DFT results

r2SCAN+rVV10 predicts that monoclinic Cl8 Cu1 Ga2 (P2_1/c) has a mh* along b of 4.9 m_0 and a hole effective mass mh* at 23° to the [10−1] axis of 25 m_0.

r2SCAN gives monoclinic Mn1 N2 Sc1 (C2/m) an energy separation to the next valence band of the same spin of 1.11 eV.

r2SCAN+U predicts that NiRhO2 (R-3m) has an absorption cross section per unit volume of a small sphere in water from 400 to 700 nm of 40 μm²/μm³ and an absorption cross section per unit volume of a small sphere in water from 700 to 1350 nm of 4.6 μm²/μm³.

r2SCAN+U predicts that cubic F3 Mn1 Tl1 (Pm-3m) has a ΔHf of -2.58 eV/atom.

r2SCAN gives orthorhombic Ge3 La3 Si2 (Cmcm) a mean Bader effective charge QB of La of 1.41 e, a mean Bader effective charge QB of Ge of -0.91 e and a mean Bader effective charge QB of Si of -0.74 e.

r2SCAN gives Ca2ZrTaN4 (P2/m) an imaginary part of the interband dielectric function at 0.5 eV of 1.3, an imaginary part of the interband dielectric function at 0.75 eV of 2.9, an imaginary part of the interband dielectric function at 1 eV of 1.0, an imaginary part of the interband dielectric function at 1.25 eV of 0.54, an imaginary part of the interband dielectric function at 1.5 eV of 0.30 and an imaginary part of the interband dielectric function at 2 eV of 0.42.

r2SCAN gives tetragonal ordered Sr0.2Ca0.8Pd (P4/mmm) a Sr 4d PDOS at EF (states/eV/Sr atom) of 0.40, a Ca 3d PDOS at EF (states/eV/Ca atom) of 0.26 and a Pd 4d PDOS at EF (states/eV/Pd atom) of 0.13.

PET-OMat-S (machine-learned potential) gives Lu substituting for Pd in pyrite-type PdN2 (Pa-3) (1 in 8) a substitutional energy of -3.85 eV.

r2SCAN predicts that hexagonal Cr1 Mo1 P2 (P6_3/mmc) has a plasma frequency ωp of 1.58 eV, a vF,rms of 2.12 ×10⁵ m/s, a resistivity–mean free path product (ρλ) of 45.5 ×10⁻¹⁶ Ω m², a minimum unscreened plasma frequency of 1.53 eV, a maximum Drude plasma frequency of 1.61 eV and a product of resistivity and electron mean free path along the most favourable axis of 45.4 ×10⁻¹⁶ Ω m².

r2SCAN+rVV10 predicts that LaAt2Br (Cmcm) has a nearest-neighbour La–Br distance of 2.97 Å and a nearest-neighbour La–At distance of 3.39 Å.

HSE06+SOC gives electron carriers in scheelite-type PbMoO4 a S (300 K, doping 1e+18 cm⁻³) of -656 uV/K, a S (300 K, doping 1e+19 cm⁻³) of -457 uV/K, a S (300 K, doping 1e+20 cm⁻³) of -260 uV/K and a S (300 K, doping 1e+21 cm⁻³) of -76 uV/K.

r2SCAN+U gives monoclinic Ag1 Cl5 Pu1 Rb1 (C2/c) a theoretical direct band gap of 1.96 eV and a theoretical Eg^SOC of 1.81 eV.

r2SCAN+rVV10 gives monoclinic Ag2 Cd1 S1 Si1 Te3 (Cm) a conduction-band effective mass 9° off the bc-plane normal of 0.13 m_0, an effective mass of electrons along the crystallographic b axis of 0.14 m_0 and an electron effective mass at 9° from the c axis of 0.18 m_0.

PET-OMat-S (machine-learned potential) predicts that tetragonal Ni1 Zn3 (I4/mmm) has a cell volume per atom of 13.1 Å^3/atom.

HSE06+SOC predicts that electron carriers in tetragonal Ag1 Ga1 Ge1 Se4 (I-4) has a maximum power factor per unit relaxation time (PF/τ) at 300 K of 5.9 ×10¹⁰ W/(m K² s), a maximum power factor per unit relaxation time (PF/τ) at 600 K of 20 ×10¹⁰ W/(m K² s) and a maximum power factor per unit relaxation time (PF/τ) at 900 K of 29 ×10¹⁰ W/(m K² s).

HSE06 predicts that monoclinic Pb1 Se3 Sr1 Te1 Zn2 (Pm) has an average distance from the Zn site to its 6 nearest neighbors of 3.070 Å.